CoNbCl6 (P1, No. 1) was studied in r²SCAN+U+rVV10 (remark: the magnetic order is undecided), where its total magnetic moment equals 2.0 μB/formula unit.
CaMnSb2 (P4/nmm, No. 129) was studied in WC, where its total spin moment equals 0.00 μB per formula unit.
Within r2SCAN, Rb2K4O (P2_1/m, No. 11) is found to have a magnetic moment of 0.00 μB/formula unit.
BaTi2O5 (Pnma, No. 62) was studied in r²SCAN+U, where its magnetic moment equals 0.00 μB per formula unit.
Within r²SCAN+U, RbNa2Mn3(P2O7)2Cl (C2/c, No. 15) is found to have a total magnetic moment per formula unit of 0.00 μB.
BeSi2CN2 (I-4m2, No. 119) was studied in HSE06, where its total magnetization equals 0.00 μB per formula unit.
Co3PdB2 (Fmm2, No. 42) was studied in WC (remark: another spin order may be lower), where its total magnetization equals 2.73 μB per formula unit.
Within r2SCAN, MgAg4 (I4/m, No. 87) is found to have a magnetic moment of 0.00 μB/formula unit.